Calculated properties

MnAlN$_{2}$ (I$\bar{4}$2d), (102) facet; DFT-r2SCAN; γ$_{surf}$ 1.82 J/m^2
PdTe$_{3}$ (R$\bar{3}$m); DFT-r2SCAN; theoretical density 7.78 g/cc; energy above the lowest-energy combination of other phases 111 meV per atom; E$_{coh}$ 2.87 eV/atom; density of states at the Fermi level 0.57 per eV per atom
Pd3Te8 (R-3), (01-12) surface; DFT-r2SCAN; γ$_{surf}$ 0.32 J/m^2
NaZr$_{3}$N$_{3}$H (Pm$\bar{3}$m), (100) facet; DFT-r2SCAN; γ$_{surf}$ 0.28 J/m^2
Ce$_{3}$CBi (Pm$\bar{3}$m); DFT-r2SCAN; on-site magnetic moment m_Ce 0.86 μ_B; on-site magnetic moment m_C -0.11 μ_B; on-site magnetic moment m_Bi -0.04 μ_B
LiMg$_{2}$Tl (Fm$\bar{3}$m); DFT-r2SCAN; shear modulus of elasticity 20.7 GPa; elastic modulus (E) 52.9 GPa; Poisson's ratio (μ) 0.28; theoretical density 5.24 g/cc; B 39.3 GPa; universal anisotropy factor A$_{U}$ 2.7
Pr$_{2}$HfAs$_{2}$F$_{4}$ (P$\bar{3}$m1); mBJ (remark: 4f levels left out); calculated offset of the smallest direct gap above E$_{g}$ from the modified Becke–Johnson (mBJ) potential 0.77 eV
Ga$_{2}$Al$_{3}$NSb$_{4}$ (R3m); DFT-r2SCAN; V/N 25.3 Å³/atom